r2SCAN+U run on copper iron oxide (CuFe3O5) in P-62m finished: ∠(S_i, S_j) for the closest spins that are neither parallel nor antiparallel = 120 deg, magnetisation with non-collinear order allowed = 0.00 T, net magnetization per magnetic atom after relaxation of the spin directions = 0.00 μB